Simulation summary

* Rh₂Ba₆S (R3̄, #148): r²SCAN electrons outside the atoms per formula unit 0.33